Simulation summary

Mn₄NI₅ [I4̄, tetragonal]
functional: r²SCAN+U+rVV10
volume of the unit cell: 644.2 Å³
number of formula units Z: 2

Sn₂Nb₃Ta₃ [Pmm2, orthorhombic]
functional: r2SCAN
volume of the unit cell (8 atoms): 148.7 Å³

Al₂NaF₇ [Cmcm, orthorhombic]
functional: r2SCAN
volume of the unit cell: 468.4 Å³
number of formula units Z: 4

Ti₃HfGe₄ [Pmmm, orthorhombic]
functional: PBEsol
volume of the unit cell: 130.0 Å³
number of atoms in the cell: 8
volume per atom: 16.25 Å³